DFT results

Q: What does DFT-r2SCAN give for Sr2SeTe in R-3m, no. 166?
A: The unit cell volume (hexagonal axes) is 409.9 Å³ and the number of atoms in the cell is 12.

Task: estimate the PET-MAD-S 1.6 (machine-learned potential) result for TiIn4N5 in I-4m2, no. 119.
Answer: unit cell volume (20 atoms) 297.6 Å³ and volume per atom 14.88 Å³

Q: What does PET-OMat-S (machine-learned potential) give for NaLiCl2 in P4/mmm, no. 123?
A: The unit cell volume (4 atoms) is 81.60 Å³ and the volume per atom is 20.40 Å³.

Q: What does DFT-HSE06 give for GdVO4 in P4/nbm?
A: The unit cell volume is 145.1 Å³ and the number of formula units Z is 2.

Q: What does DFT-r2SCAN give for Li7Sr4CuSi4O16 in P-4, no. 81?
A: The unit cell volume (Z = 1) is 358.7 Å³ and the volume per atom is 11.21 Å³.

Q: What does DFT-r2SCAN give for CaCu2Ga in Pnma?
A: The unit cell volume (16 atoms) is 280.8 Å³ and the volume per atom is 17.55 Å³.

Task: estimate the DFT-r2SCAN result for Li3BN2 in I4_1/amd, no. 141.
Answer: unit cell volume (Z = 8) 443.0 Å³

Q: What does PET-OMAD-S (machine-learned potential) give for HfTa2CN2 in P3m1, no. 156?
A: The unit cell volume (6 atoms) is 65.74 Å³ and the volume per atom is 10.96 Å³.

Q: What does DFT (LDA) give for TaNbP2 in Imm2?
A: The unit cell volume is 122.6 Å³ and the number of atoms in the cell is 8.

Q: What does DFT-r2SCAN give for Ca4In3 in R-3m, no. 166?
A: The unit cell volume (hexagonal axes, Z = 3) is 669.3 Å³ and the volume per atom is 31.87 Å³.

Task: estimate the SevenNet-l3i5 (machine-learned potential) result for LaTiPt2Ge2 in P-3m1, no. 164.
Answer: unit cell volume 117.0 Å³ and number of formula units Z 1

Q: What does DFT-HSE06 give for In2Ga2S5Se in C2?
A: The unit cell volume is 413.0 Å³, the number of formula units Z is 2 and the volume per atom is 20.65 Å³.